{"formula": "SnPb3SeTe3", "sg": "R3m, #160", "xc": "SevenNet-l3i5 (machine-learned potential)", "unit cell volume (hexagonal axes) [Å³]": 802.1, "number of formula units Z": 3}
{"formula": "TmCoIn5", "sg": "P4/mmm, #123", "xc": "PBE", "unit cell volume (Z = 1) [Å³]": 156.5}